Computed values

compound	symmetry	functional	result
holmium manganese carbide Ho10Mn13C18	I-43m	r2SCAN	mean Bader basin volume (Ho) 14.0 Å³; mean Bader basin volume (Mn) 11.3 Å³; mean Bader basin volume (C) 12.8 Å³
lanthanum scandium rhodium oxide La2ScRhO6	P21/c	r2SCAN	mean Bader basin volume (La) 17.8 Å³; mean Bader basin volume (Sc) 8.0 Å³; mean Bader basin volume (Rh) 11.5 Å³; mean Bader basin volume (O) 12.2 Å³
Ba2In3Al5 intermetallic	P-4m2	r2SCAN	mean Bader basin volume (Ba) 27.9 Å³; mean Bader basin volume (In) 30.1 Å³; mean Bader basin volume (Al) 22.7 Å³
Ca2Pt2Zn3Ga intermetallic	Cm	r2SCAN	mean Bader basin volume (Ca) 13.7 Å³; mean Bader basin volume (Pt) 26.3 Å³; mean Bader basin volume (Zn) 18.1 Å³; mean Bader basin volume (Ga) 18.8 Å³
Sc2ZrSn	P4/mmm	r2SCAN	mean Bader basin volume (Sc) 14.4 Å³; mean Bader basin volume (Zr) 25.7 Å³; mean Bader basin volume (Sn) 36.6 Å³
SrCa5Ag6	P2/m	r2SCAN	mean Bader basin volume (Sr) 20.4 Å³; mean Bader basin volume (Ca) 15.3 Å³; mean Bader basin volume (Ag) 35.4 Å³
LiYbBi intermetallic	P63mc	r2SCAN+rVV10	mean Bader basin volume (Li) 3.8 Å³; mean Bader basin volume (Yb) 19.6 Å³; mean Bader basin volume (Bi) 50.3 Å³
SrLaIn6 intermetallic	P4/mmm	r2SCAN	mean Bader basin volume (Sr) 19.1 Å³; mean Bader basin volume (La) 24.1 Å³; mean Bader basin volume (In) 29.5 Å³
lanthanum gold antimonide La2AuSb4	P-4m2	r2SCAN+rVV10	mean Bader basin volume (La) 22.8 Å³; mean Bader basin volume (Au) 25.1 Å³; mean Bader basin volume (Sb) 32.8 Å³
Ba4InSn3 intermetallic	Pmm2	r2SCAN	mean Bader basin volume (Ba) 33.4 Å³; mean Bader basin volume (In) 46.4 Å³; mean Bader basin volume (Sn) 48.1 Å³
uranium hafnium selenide UHfSe4	C2/m	r2SCAN+rVV10	mean Bader basin volume (U) 20.4 Å³; mean Bader basin volume (Hf) 13.5 Å³; mean Bader basin volume (Se) 33.3 Å³
V4InAl	P4/mmm	r2SCAN	mean Bader basin volume (V) 13.8 Å³; mean Bader basin volume (In) 21.4 Å³; mean Bader basin volume (Al) 14.8 Å³
Sc2NiRh intermetallic	P4/mmm	r2SCAN	mean Bader basin volume (Sc) 10.5 Å³; mean Bader basin volume (Ni) 20.2 Å³; mean Bader basin volume (Rh) 23.2 Å³
KLaTeSe	R3m	r2SCAN+rVV10	mean Bader basin volume (K) 22.3 Å³; mean Bader basin volume (La) 23.2 Å³; mean Bader basin volume (Te) 51.2 Å³; mean Bader basin volume (Se) 43.1 Å³
calcium ruthenium platinum germanide Ca2RuPt3Ge4	P-4m2	r2SCAN	mean Bader basin volume (Ca) 13.4 Å³; mean Bader basin volume (Ru) 19.7 Å³; mean Bader basin volume (Pt) 24.4 Å³; mean Bader basin volume (Ge) 16.1 Å³
Y2FeCo	Amm2	r2SCAN	mean Bader basin volume (Y) 18.0 Å³; mean Bader basin volume (Fe) 24.6 Å³; mean Bader basin volume (Co) 24.9 Å³
CaB4O6F2	P-1	r2SCAN	mean Bader basin volume (Ca) 12.1 Å³; mean Bader basin volume (B) 1.4 Å³; mean Bader basin volume (O) 15.9 Å³; mean Bader basin volume (F) 15.8 Å³
Li2MgSnCl6	R3	r2SCAN	mean Bader basin volume (Li) 3.8 Å³; mean Bader basin volume (Mg) 5.7 Å³; mean Bader basin volume (Sn) 22.3 Å³; mean Bader basin volume (Cl) 31.3 Å³
FeNi8Pd3 intermetallic	Pm	r2SCAN	mean Bader basin volume (Fe) 10.2 Å³; mean Bader basin volume (Ni) 11.0 Å³; mean Bader basin volume (Pd) 14.9 Å³
cesium bismuth hydride Cs4BiH	C2/c	r2SCAN+rVV10	mean Bader basin volume (Cs) 43.6 Å³; mean Bader basin volume (Bi) 75.7 Å³; mean Bader basin volume (H) 20.0 Å³
TcI3Br	P21/m	r2SCAN+rVV10	mean Bader basin volume (Tc) 15.6 Å³; mean Bader basin volume (I) 39.1 Å³; mean Bader basin volume (Br) 34.3 Å³
NiZnGa4 intermetallic	P4/mcc	r2SCAN	mean Bader basin volume (Ni) 12.7 Å³; mean Bader basin volume (Zn) 15.1 Å³; mean Bader basin volume (Ga) 16.0 Å³
RuPt intermetallic	Pmmn	r2SCAN	mean Bader basin volume (Ru) 13.2 Å³; mean Bader basin volume (Pt) 15.5 Å³
RbMnUSe3	Cmcm	r2SCAN+rVV10	mean Bader basin volume (Rb) 28.2 Å³; mean Bader basin volume (Mn) 14.5 Å³; mean Bader basin volume (U) 21.6 Å³; mean Bader basin volume (Se) 36.6 Å³
Na2Mg(H2P2O7)2·4H2O	P21/m	r2SCAN+rVV10	mean Bader basin volume (Na) 8.7 Å³; mean Bader basin volume (Mg) 4.6 Å³; mean Bader basin volume (H) 1.7 Å³; mean Bader basin volume (P) 2.9 Å³; mean Bader basin volume (O) 17.2 Å³
ZrRhPdPt intermetallic	Pmmm	r2SCAN	mean Bader basin volume (Zr) 11.9 Å³; mean Bader basin volume (Rh) 16.4 Å³; mean Bader basin volume (Pd) 15.9 Å³; mean Bader basin volume (Pt) 18.8 Å³
Y2Mg3Pd2 intermetallic	C2/m	r2SCAN	mean Bader basin volume (Y) 17.8 Å³; mean Bader basin volume (Mg) 14.9 Å³; mean Bader basin volume (Pd) 37.9 Å³
Hf2Co2Pd	P4/mbm	r2SCAN	mean Bader basin volume (Hf) 13.4 Å³; mean Bader basin volume (Co) 15.4 Å³; mean Bader basin volume (Pd) 20.4 Å³
KSbSe2	P-1	r2SCAN+rVV10	mean Bader basin volume (K) 21.0 Å³; mean Bader basin volume (Sb) 27.3 Å³; mean Bader basin volume (Se) 36.3 Å³
barium zinc aluminum fluoride Ba2ZnAlF9	Pnma	r2SCAN	mean Bader basin volume (Ba) 23.2 Å³; mean Bader basin volume (Zn) 8.5 Å³; mean Bader basin volume (Al) 3.0 Å³; mean Bader basin volume (F) 13.6 Å³
rubidium silver copper telluride RbAg2CuTe2	C2/m	r2SCAN+rVV10	mean Bader basin volume (Rb) 28.7 Å³; mean Bader basin volume (Ag) 20.5 Å³; mean Bader basin volume (Cu) 15.6 Å³; mean Bader basin volume (Te) 38.1 Å³
PbNi(SeO3)2	Pnma	r2SCAN+U	mean Bader basin volume (Pb) 21.2 Å³; mean Bader basin volume (Ni) 8.9 Å³; mean Bader basin volume (Se) 14.7 Å³; mean Bader basin volume (O) 13.0 Å³